{"formula": "AlAu6AgSr2", "sg": "C2/m", "xc": "r2SCAN meta-GGA", "maximum ρλ over the transport axes [×10⁻¹⁶ Ω m²]": 31.8}
{"formula": "Sc2HfNi3", "sg": "Cmmm", "xc": "r2SCAN meta-GGA", "elastic tensor component C11 [GPa]": 196, "elastic tensor component C12 [GPa]": 105, "elastic tensor component C13 [GPa]": 95.2, "elastic tensor component C22 [GPa]": 157, "elastic tensor component C23 [GPa]": 85.6, "elastic tensor component C33 [GPa]": 200}